Crystal, Symmetry, Functional, Result
Cd3Ga3Ge2Pt, "P-62m, no. 189", PET-MAD-S 1.6 (machine-learned potential), polycrystalline shear modulus in the Voigt-Reuss-Hill approximation 10.66 GPa; VRH-averaged elastic modulus E 30.50 GPa; single-crystal elastic constant C11 83.12 GPa; single-crystal elastic constant C12 69.73 GPa; single-crystal elastic constant C13 64.76 GPa; single-crystal elastic constant C33 105.6 GPa
Mg2AlGa3S4Se4, P1, PET-OMAD-S (machine-learned potential), polycrystalline shear modulus in the Voigt-Reuss-Hill approximation 19.95 GPa; VRH-averaged elastic modulus E 50.79 GPa; Γ-point frequency of the computational cell's topmost phonon branch 428.3 cm-1; ΔE_mix vs. P1 MgGa2S2Se2 and P1 MgAl2S2Se2 -0.285 meV atom⁻¹; VRH Poisson's ratio 0.273; polycrystalline longitudinal sound velocity 4.149 km s⁻¹